Computed values

Compound & Symmetry & Theory & Lowest optical phonon at the zone centre (negative if imaginary) [cm⁻¹] \\
\hline
tetragonal Hf$_{3}$CO$_{2}$ & I4/mmm & SevenNet-l3i5 (machine-learned potential) & 75.43 \\